- ordered Al0.5Ga0.5N (space group Pmn2_1, #31): vdW-DF2 atomic volume 11.8 A^3/atom